Simulation summary

Within r2SCAN, banalsite (Na$_{2}$BaAl$_{4}$Si$_{4}$O$_{16}$) (space group Iba2) is found to have an avg. Bader charge (Na) of 0.90 e, an avg. Bader charge (Ba) of 1.67 e, an avg. Bader charge (Al) of 2.58 e, an avg. Bader charge (Si) of 3.33 e and an avg. Bader charge (O) of -1.70 e.